{"formula": "Ca3ZnO", "sg": "I4/mcm", "xc": "r²SCAN", "unit cell volume [Å³]": 441.4, "number of atoms in the cell": 20}
{"formula": "LiNbO3", "sg": "Pm-3m", "xc": "MACE-MPA-0 (machine-learned potential)", "unit cell volume [Å³]": 63.73, "number of formula units Z": 1}
{"formula": "InAl3P3As", "sg": "Pmm2", "xc": "GFN1-xTB (tight binding)", "unit cell volume [Å³]": 180.7, "number of formula units Z": 1}
{"formula": "AlGaO3", "sg": "R3c", "xc": "SevenNet-0 (machine-learned potential)", "unit cell volume (hexagonal axes, Z = 6) [Å³]": 280.6}
{"formula": "LaYPtGe", "sg": "Amm2", "xc": "r²SCAN", "unit cell volume (8 atoms) [Å³]": 197.6}
{"formula": "Sc6As2SeS3", "sg": "C2", "xc": "r²SCAN", "unit cell volume (24 atoms) [Å³]": 458.2}
{"formula": "Zr2TiNbC2Si2", "sg": "Pmm2", "xc": "PBEsol", "unit cell volume [Å³]": 119.9, "number of atoms in the cell": 8}
{"formula": "Nb2CrMn3", "sg": "P4/mmm", "xc": "PBEsol", "unit cell volume [Å³]": 77.17, "number of formula units Z": 1}
{"formula": "Xe", "sg": "Im-3m", "xc": "MACE-MPA-0+D3(BJ) (machine-learned potential)", "unit cell volume (2 atoms) [Å³]": 127.8}
{"formula": "Heusler Ni2TiAl", "xc": "PBE", "unit cell volume (Z = 4) [Å³]": 205.3}
{"formula": "V4C3", "sg": "Cmmm", "xc": "r²SCAN", "unit cell volume (14 atoms) [Å³]": 138.0, "volume per atom [Å³]": 9.860}
{"formula": "Sr2ZnHg3Al4", "sg": "Amm2", "xc": "HSE06", "unit cell volume [Å³]": 459.5, "number of formula units Z": 2}
{"formula": "Pt2Pb3Se2Te3", "sg": "R3m", "xc": "PBEsol", "unit cell volume (hexagonal axes) [Å³]": 772.0, "number of atoms in the cell": 30}
{"formula": "Mg2SnSe4", "sg": "Fd-3m", "xc": "MACE-MPA-0 (machine-learned potential)", "unit cell volume [Å³]": 1431, "number of formula units Z": 8}
{"formula": "ordered Zn0.25Cd0.75Te", "sg": "P-43m", "xc": "LDA", "unit cell volume [Å³]": 250.5, "number of atoms in the cell": 8, "volume per atom [Å³]": 31.31}
{"formula": "BaPbZr2O6", "sg": "Amm2", "xc": "LDA", "unit cell volume [Å³]": 285.8, "number of atoms in the cell": 20}
{"formula": "Rb2Mg5Sn3", "sg": "I4/mmm", "xc": "PBEsol", "unit cell volume [Å³]": 590.5, "number of atoms in the cell": 20}
{"formula": "P2SSe2", "sg": "R-3m", "xc": "HSE06+D3", "unit cell volume (hexagonal axes) [Å³]": 292.6, "number of atoms in the cell": 15, "volume per atom [Å³]": 19.51}
{"formula": "BaSrLa8Si6O26", "sg": "P3", "xc": "r²SCAN", "unit cell volume [Å³]": 599.8, "number of formula units Z": 1, "volume per atom [Å³]": 14.28}
{"formula": "LuCdF5", "sg": "P6_3/mmc", "xc": "PBE", "unit cell volume [Å³]": 190.0, "number of formula units Z": 2}
{"formula": "MoCuIn26P26", "sg": "R3m", "xc": "r²SCAN+rVV10", "unit cell volume (hexagonal axes) [Å³]": 4039, "number of atoms in the cell": 162}
{"formula": "GdCu3P3", "sg": "P6_3/mmc", "xc": "PBE+U", "unit cell volume (14 atoms) [Å³]": 244.4}
{"formula": "Ca2AuN", "sg": "Cmcm", "xc": "PBEsol", "unit cell volume (16 atoms) [Å³]": 306.9}
{"formula": "alpha-PbO2-type SnO2", "sg": "Pbcn", "xc": "HSE06", "unit cell volume [Å³]": 141.5, "number of formula units Z": 4, "volume per atom [Å³]": 11.80}
{"formula": "Ni5In2Sn", "sg": "Cmmm", "xc": "PBEsol", "unit cell volume [Å³]": 221.1, "number of atoms in the cell": 16}
{"formula": "Ruddlesden-Popper Ba2ZrO4", "xc": "PBEsol", "unit cell volume (14 atoms) [Å³]": 232.1}
{"formula": "Pt", "xc": "PBE", "unit cell volume (4 atoms) [Å³]": 62.55, "volume per atom [Å³]": 15.64}
{"formula": "CSi9", "sg": "Imm2", "xc": "PET-OMat-S (machine-learned potential)", "unit cell volume [Å³]": 360.1, "number of formula units Z": 2}
{"formula": "VCu3", "sg": "P4/mmm", "xc": "r²SCAN", "unit cell volume [Å³]": 47.45, "number of formula units Z": 1}
{"formula": "Cr3Fe", "sg": "R-3m", "xc": "MACE-MPA-0 (machine-learned potential)", "unit cell volume (hexagonal axes, 12 atoms) [Å³]": 140.2, "volume per atom [Å³]": 11.68}
{"formula": "Sn2PtSe6", "sg": "P-3m1", "xc": "PBE+D3(BJ)", "unit cell volume [Å³]": 211.1, "number of formula units Z": 1}
{"formula": "CdGe2Se", "sg": "Pmm2", "xc": "HSE06", "unit cell volume (12 atoms) [Å³]": 310.8}